| Formula | Symmetry | Method | Result |
|---|---|---|---|
| tetragonal Nb-Mo-Ru compound Nb4MoRu | P4/mmm, no. 123 | r2SCAN | nearest-neighbour Nb–Ru distance 2.76 angstrom; nearest-neighbour Nb–Mo distance 2.77 angstrom |
| tetragonal MgNi7As2 (magnesium nickel arsenide) | I4/mmm, no. 139 | r2SCAN | nearest-neighbour Ni–As distance 2.30 angstrom; nearest-neighbour Mg–Ni distance 2.58 angstrom; shortest Ni–Ni bond length 2.58 angstrom |
| AcMgSnH | P4/nmm | r2SCAN | nearest-neighbour Ac–H distance 2.60 angstrom; nearest-neighbour Mg–Sn distance 2.93 angstrom |
| monoclinic Li3CeTh2Te6 (lithium cerium thorium telluride) | C2/m, no. 12 | r2SCAN+rVV10 | nearest-neighbour Li–Te distance 2.98 angstrom; nearest-neighbour Th–Te distance 3.16 angstrom; nearest-neighbour Ce–Te distance 3.20 angstrom |
| tetragonal NaTl2Cu2F7 (sodium thallium copper fluoride) | I4/mmm, no. 139 | r2SCAN | nearest-neighbour Cu–F distance 1.90 angstrom; nearest-neighbour Na–F distance 2.73 angstrom; nearest-neighbour Tl–F distance 2.88 angstrom |
| TlSe-type thallium indium disulfide | - | r2SCAN+rVV10 | nearest-neighbour In–S distance 2.50 angstrom; shortest Tl–Tl bond length 3.33 angstrom |
| monoclinic Cs2Li2NpSe4 (cesium lithium neptunium selenide) | C2/m, no. 12 | r2SCAN+rVV10 | nearest-neighbour Li–Se distance 2.53 angstrom; nearest-neighbour Np–Se distance 2.82 angstrom; nearest-neighbour Cs–Se distance 3.63 angstrom |
| monoclinic LaPtO3 (lanthanum platinum oxide) | P21/m, no. 11 | r2SCAN | nearest-neighbour Pt–O distance 1.96 angstrom; nearest-neighbour La–O distance 2.41 angstrom |
| tetragonal AgBiMo2O8 (silver bismuth molybdenum oxide) | I-4, no. 82 | r2SCAN | nearest-neighbour Mo–O distance 1.78 angstrom; nearest-neighbour Bi–O distance 2.45 angstrom; nearest-neighbour Ag–O distance 2.51 angstrom |
| V3Mo7 | C2/m | r2SCAN | nearest-neighbour V–Mo distance 2.64 angstrom; shortest Mo–Mo bond length 2.67 angstrom |
| HfIrAl2 | Cmcm | r2SCAN | nearest-neighbour Ir–Al distance 2.50 angstrom; nearest-neighbour Hf–Ir distance 2.73 angstrom |
| Ca3Cu4Sb4 | P-3m1 | r2SCAN | nearest-neighbour Cu–Sb distance 2.54 angstrom; nearest-neighbour Ca–Sb distance 3.19 angstrom |
| triclinic C16H14CuI2N2O5 | P-1, no. 2 | r2SCAN+rVV10 | nearest-neighbour C–I distance 2.14 angstrom |
| rhombohedral Cs2CeFe2O6 (cesium cerium iron oxide) | R-3m, no. 166 | r2SCAN+U | nearest-neighbour Fe–O distance 1.80 angstrom; nearest-neighbour Ce–O distance 2.26 angstrom; nearest-neighbour Cs–O distance 3.19 angstrom |
| orthorhombic NaMnAsO4 | Pnma, no. 62 | r2SCAN+U | nearest-neighbour As–O distance 1.68 angstrom; nearest-neighbour Mn–O distance 2.12 angstrom; nearest-neighbour Na–O distance 2.33 angstrom |
| monoclinic Rb3SbAt | C2/m, no. 12 | r2SCAN+rVV10 | shortest Sb–Sb bond length 2.93 angstrom; shortest Rb–Rb bond length 3.49 angstrom; nearest-neighbour Rb–Sb distance 3.66 angstrom; nearest-neighbour Rb–At distance 3.70 angstrom |
| monoclinic BaCaAgF7 (barium calcium silver fluoride) | P21/c, no. 14 | r2SCAN | nearest-neighbour Ag–F distance 2.06 angstrom; nearest-neighbour Ca–F distance 2.20 angstrom; nearest-neighbour Ba–F distance 2.60 angstrom |
| Mg3Ni5O8 | R-3m | r2SCAN+U | nearest-neighbour Mg–O distance 2.09 angstrom; nearest-neighbour Ni–O distance 2.10 angstrom |
| Mg3Rh | Pmmn | r2SCAN | shortest Mg–Mg bond length 2.80 angstrom; nearest-neighbour Mg–Rh distance 2.81 angstrom |
| orthorhombic Zr-V-Ir compound Zr6VIr5 | Cmmm, no. 65 | r2SCAN | nearest-neighbour Zr–Ir distance 2.83 angstrom; nearest-neighbour Zr–V distance 2.84 angstrom |
| cubic Pa3PuO8 (protactinium plutonium oxide) | Pm-3m, no. 221 | r2SCAN | nearest-neighbour Pa–O distance 2.34 angstrom; nearest-neighbour Pu–O distance 2.42 angstrom |
| trigonal PbAcTaO6 (lead actinium tantalum oxide) | P-31c, no. 163 | r2SCAN | nearest-neighbour Ta–O distance 2.00 angstrom; nearest-neighbour Pb–O distance 2.17 angstrom; nearest-neighbour Ac–O distance 2.56 angstrom |
| tetragonal Rb2CuBr5 (rubidium copper bromide) | I4mm, no. 107 | r2SCAN+rVV10 | nearest-neighbour Cu–Br distance 2.38 angstrom; nearest-neighbour Rb–Br distance 3.52 angstrom |
| rhombohedral Ti-Ta-Ni-Sn compound Ti4TaNi5Sn5 | R3m, no. 160 | r2SCAN | nearest-neighbour Ti–Ni distance 2.52 angstrom; nearest-neighbour Ni–Sn distance 2.54 angstrom; nearest-neighbour Ta–Ni distance 2.54 angstrom |